Simulation summary

Within MACE-MPA-0 (machine-learned potential), In4AuNiCa2 in Amm2 is found to have a volume of the conventional unit cell of 371.9 Å³ and a number of formula units Z of 2.
Within BEEF-vdW, SnSi4Ge2C in Cm is found to have a volume of the conventional unit cell of 316.0 Å³ and a number of atoms in the cell of 16.